Calculated properties

HSE06 + SOC gives n-type conduction in strontium calcium molybdenum oxide (SrCaMo2O8) in I-4m2, no. 119 a Seebeck coefficient S at T = 600 K and doping concentration 1e+18 cm⁻³ of -607 μV/K, a Seebeck coefficient S at T = 600 K and doping concentration 1e+19 cm⁻³ of -409 μV/K, a Seebeck coefficient S at T = 600 K and doping concentration 1e+20 cm⁻³ of -218 μV/K and a Seebeck coefficient S at T = 600 K and doping concentration 1e+21 cm⁻³ of -71 μV/K. r²SCAN + SOC predicts that hole transport in lithium indium sulfide (LiInS2) in Pna21, no. 33 has a Seebeck coefficient S at T = 600 K and doping concentration 1e+18 cm⁻³ of 714 μV/K, a Seebeck coefficient S at T = 600 K and doping concentration 1e+19 cm⁻³ of 516 μV/K, a Seebeck coefficient S at T = 600 K and doping concentration 1e+20 cm⁻³ of 321 μV/K and a Seebeck coefficient S at T = 600 K and doping concentration 1e+21 cm⁻³ of 144 μV/K. HSE06 + SOC gives electrons in CaTiF6 in Fm-3m (remark: The electrons are so heavy that they may hop rather than move in bands, which the calculation assumes) a Seebeck coefficient S at T = 600 K and doping concentration 1e+18 cm⁻³ of -870 μV/K, a Seebeck coefficient S at T = 600 K and doping concentration 1e+19 cm⁻³ of -672 μV/K, a Seebeck coefficient S at T = 600 K and doping concentration 1e+20 cm⁻³ of -473 μV/K and a Seebeck coefficient S at T = 600 K and doping concentration 1e+21 cm⁻³ of -273 μV/K. r²SCAN + SOC predicts that hole transport in copper chromium sulfide (Cu2CrS4) in I-42m, no. 121 (remark: The undoped crystal's own electrons and holes change the coefficient by 10 μV/K or more up to 10¹⁹ per cm³ at 600 K and up to 10²⁰ at 900 K, and the second set's often at heavier doping and lower temperature too. Those values hang on the gap, and on giving electrons and holes the same relaxation time. r2SCAN usually makes a gap too narrow. HSE06 gives these bands a gap of 1.15 eV) has a Seebeck coefficient S at T = 600 K and doping concentration 1e+18 cm⁻³ of 251 μV/K, a Seebeck coefficient S at T = 600 K and doping concentration 1e+19 cm⁻³ of 356 μV/K, a Seebeck coefficient S at T = 600 K and doping concentration 1e+20 cm⁻³ of 271 μV/K and a Seebeck coefficient S at T = 600 K and doping concentration 1e+21 cm⁻³ of 104 μV/K. r²SCAN + SOC gives hole transport in mercury cadmium telluride (HgCdTe2) in P3m1, no. 156 (remark: The undoped crystal's own electrons and holes change the coefficient by 10 μV/K or more up to 10¹⁹ per cm³ at 300 K, up to 10¹⁹ at 600 K and up to 10²⁰ at 900 K, and the second set's often at heavier doping and lower temperature too. Those values, of which some even have their sign reversed, hang on the gap, and on giving electrons and holes the same relaxation time. r2SCAN usually makes a gap too narrow. HSE06 gives these bands a gap of 0.34 eV) a Seebeck coefficient S at T = 600 K and doping concentration 1e+18 cm⁻³ of -71 μV/K, a Seebeck coefficient S at T = 600 K and doping concentration 1e+19 cm⁻³ of 127 μV/K, a Seebeck coefficient S at T = 600 K and doping concentration 1e+20 cm⁻³ of 167 μV/K and a Seebeck coefficient S at T = 600 K and doping concentration 1e+21 cm⁻³ of 51 μV/K. r²SCAN + SOC predicts that holes in AgScP2S6 in P-31c has a Seebeck coefficient S at T = 600 K and doping concentration 1e+18 cm⁻³ of 804 μV/K, a Seebeck coefficient S at T = 600 K and doping concentration 1e+19 cm⁻³ of 606 μV/K, a Seebeck coefficient S at T = 600 K and doping concentration 1e+20 cm⁻³ of 408 μV/K and a Seebeck coefficient S at T = 600 K and doping concentration 1e+21 cm⁻³ of 211 μV/K. HSE06 + SOC gives electrons in BaCa3Si10O6N12 in P1 a Seebeck coefficient S at T = 600 K and doping concentration 1e+18 cm⁻³ of -560 μV/K, a Seebeck coefficient S at T = 600 K and doping concentration 1e+19 cm⁻³ of -362 μV/K, a Seebeck coefficient S at T = 600 K and doping concentration 1e+20 cm⁻³ of -172 μV/K and a Seebeck coefficient S at T = 600 K and doping concentration 1e+21 cm⁻³ of -32 μV/K. HSE06 + SOC gives electrons in Cs2LiVO4 in Cmc21 (remark: The electrons are so heavy that they may hop rather than move in bands, which the calculation assumes) a Seebeck coefficient S at T = 600 K and doping concentration 1e+18 cm⁻³ of -784 μV/K, a Seebeck coefficient S at T = 600 K and doping concentration 1e+19 cm⁻³ of -586 μV/K, a Seebeck coefficient S at T = 600 K and doping concentration 1e+20 cm⁻³ of -388 μV/K and a Seebeck coefficient S at T = 600 K and doping concentration 1e+21 cm⁻³ of -190 μV/K.